Calculated properties

* RuCr$_{4}$V$_{5}$ (P4/mmm): r2SCAN E above hull 53 meV atom⁻¹, atomisation energy per atom 4.46 eV atom⁻¹, total DOS at the Fermi energy 0.69 per eV per atom, bare Sommerfeld coefficient 16.3 mJ/(mol K²), theoretical density 7.31 g/cm^3
* CeRuGe3 (Pm-3n): r2SCAN E above hull 0.0 meV atom⁻¹, atomisation energy per atom 5.00 eV atom⁻¹, total DOS at the Fermi energy 0.17 per eV per atom, bare Sommerfeld coefficient 2.05 mJ/(mol K²), theoretical density 8.25 g/cm^3
* MnSbO$_{4}$ (Cm): r2SCAN+U E above hull 98 meV atom⁻¹, total DOS at the Fermi energy 0.05 per eV per atom, bare Sommerfeld coefficient 0.72 mJ/(mol K²), theoretical density 5.39 g/cm^3, formation energy per atom including spin-orbit coupling -1.724 eV atom⁻¹
* FeMn$_{2}$CaSr$_{3}$O$_{10}$ (I4mm): r2SCAN+U E above hull 41 meV atom⁻¹, total DOS at the Fermi energy 0.09 per eV per atom, bare Sommerfeld coefficient 3.7 mJ/(mol K²), theoretical density 5.24 g/cm^3